According to r2SCAN, Fe₂NiGa inverse Heusler alloy has a total magnetic moment of 5.31 μB/formula unit.
According to r2SCAN+rVV10, Zn₃ZrS₅ (Pmc2₁) has a magnetic moment of 0.00 μB/formula unit.
At the r2SCAN level, Ni₈Pd₆Cu (P1̄) shows a magnetic moment per formula unit of 8.08 μB.
At the PBE level, PtCoNi₆ (R3̄m) (remark: another spin order may be lower) shows a total spin moment per formula unit of 5.48 μB.